r2SCAN run on Rb3K2TeO6 (space group C2/m) finished: magnetic moment = 0.08 μB per atom